Simulation summary

Calculations on non-crystalline ZnAlOx (Zn:Al = 60:40) with r²SCAN+rVV10 (remark: a learned potential made the glass) yield an isochoric specific heat capacity from harmonic phonons at 500 K of 0.696 J g⁻¹ K⁻¹ and an isochoric specific heat capacity from harmonic phonons at 600 K of 0.722 J g⁻¹ K⁻¹.

With WC, we obtain for Cd substituting for Pd in SrMgPdGe2 in I-4m2 (1 in 5) an electronic density of states near the Fermi level (within about 0.4 eV) of 0.285 states/eV per atom.